r²SCAN, for its lowest face predicts that Pt1 Ru3 [R-3m, rhombohedral] has a surface energy of 1.23 J m-2 and a WF of 5.33 eV.
r²SCAN+rVV10, for its lowest face predicts that Cu1 Ta2 [I4/mcm, tetragonal] has a surface energy of 2.89 J m-2 and a WF of 4.58 eV.
r²SCAN+rVV10, for its lowest face gives F1 N1 Ti1 [P4/mmm, tetragonal] a surface energy of 0.76 J m-2 and a WF of 7.77 eV.